DFT results

Q: What does r2SCAN give for NaAg2PO4 (I-42m)?
A: The electric field gradient Vzz at Na is -1.71 ×10²¹ V/m², the ηQ(Na) is 0.00, the absolute value of eQV_zz/h at the sodium nucleus is 4.31 MHz, the highest zero-field quadrupole resonance frequency of the Na nuclei is 2.15 MHz, the electric field gradient Vzz at Ag is 15.4 ×10²¹ V/m² and the ηQ(Ag) is 0.00.

Task: estimate the r2SCAN+U result for MnFe2F8 (I-42m).
Answer: electric field gradient Vzz at Mn 3.46 ×10²¹ V/m², ηQ(Mn) 0.00, absolute value of eQV_zz/h at the manganese nucleus 27.6 MHz, highest zero-field quadrupole resonance frequency of the Mn nuclei 8.29 MHz, electric field gradient Vzz at Fe -2.87 ×10²¹ V/m² and ηQ(Fe) 0.39

Task: estimate the r2SCAN result for TiTaVIr (Pmmm).
Answer: electric field gradient Vzz at Ti 0.84 ×10²¹ V/m², ηQ(Ti) 0.56, absolute value of eQV_zz/h at the titanium nucleus 5.01 MHz, highest zero-field quadrupole resonance frequency of the Ti nuclei 1.04 MHz and electric field gradient Vzz at Ta 9.57 ×10²¹ V/m²

Q: What does r2SCAN give for Mg2HfPd3 (Cmmm)?
A: The electric field gradient Vzz at Hf is 2.75 ×10²¹ V/m², the ηQ(Hf) is 0.46, the absolute value of eQV_zz/h at the hafnium nucleus is 224 MHz and the highest zero-field quadrupole resonance frequency of the Hf nuclei is 47.0 MHz.